{"compound": "Ni5GaS", "space_group": "P4/mmm", "method": "DFT-r2SCAN", "colour CIELAB (L*)": 83, "colour CIELAB (a*)": -2, "colour CIELAB (b*)": 7, "colour CIELAB (C*)": 7}